DFT results

Electrons in Ga2P3O9F3 [P63/m] was studied in r2SCAN + spin-orbit coupling, where its Seebeck coefficient S at T = 900 K and doping concentration 1e+18 cm⁻³ equals -561 μV K⁻¹, its Seebeck coefficient S at T = 900 K and doping concentration 1e+19 cm⁻³ equals -364 μV K⁻¹ and its Seebeck coefficient S at T = 900 K and doping concentration 1e+20 cm⁻³ equals -178 μV K⁻¹.
Negative charge carriers (e⁻) in Zn<sub>2</sub>OS [I-42d, tetragonal] was studied in HSE06 + spin-orbit coupling, where its Seebeck coefficient S at T = 900 K and doping concentration 1e+18 cm⁻³ equals -437 μV K⁻¹, its Seebeck coefficient S at T = 900 K and doping concentration 1e+19 cm⁻³ equals -245 μV K⁻¹ and its Seebeck coefficient S at T = 900 K and doping concentration 1e+20 cm⁻³ equals -90 μV K⁻¹.